Crystal	Symmetry	Theory	Remark	Formation energy [eV per atom]
AgCd2BO4	I-42m	rVV10	doubtful: it includes the strain energy of another functional's geometry	-1.38
Ga3GeSbAs2	Imm2	r2SCAN+rVV10	-	-0.26
Ca2NiPd3Ga4	P-4m2	r²SCAN	-	-0.67
IrInSr2O6 double perovskite	-	r²SCAN	-	-2.08